DFT results

## NiCrO4·H2O (C2/c)
r2SCAN+U results
largest spin moment within a sphere: 1.67 μB
mean spin splitting in the top 1 eV of filled states: 0.050 eV
mean spin splitting in the bottom 1 eV of empty states: 0.052 eV
best other order less best altermagnet: 1.7 meV per magnetic atom

## ZnFe2Zr2 (Immm)
r2SCAN meta-GGA results
largest spin moment within a sphere: 2.04 μB

## Na5Cm4Si4O16F (I-4)
r2SCAN meta-GGA results
largest spin moment within a sphere: 6.41 μB
mean spin splitting in the top 1 eV of filled states: 0.008 eV
mean spin splitting in the bottom 1 eV of empty states: 0.005 eV
best other order less best altermagnet: -0.1 meV per magnetic atom

## ZnEuSbF (P4/nmm)
r2SCAN meta-GGA results
largest spin moment within a sphere: 6.75 μB

## Pd8Cr2Mg (C2/m)
r2SCAN meta-GGA results
largest spin moment within a sphere: 3.25 μB

## hexagonal nickel(II) selenide (P6_3/mmc)
r2SCAN meta-GGA results
largest spin moment within a sphere: 1.13 μB
mean spin splitting in the top 1 eV of filled states: 0.215 eV
mean spin splitting in the bottom 1 eV of empty states: 0.15 eV
best other order less best altermagnet: 107 meV per magnetic atom

## CoCrF5 (Immm)
r2SCAN+U results
largest spin moment within a sphere: 2.59 μB

## AgNa3F7 (Cm)
r2SCAN meta-GGA results
largest spin moment within a sphere: 0.40 μB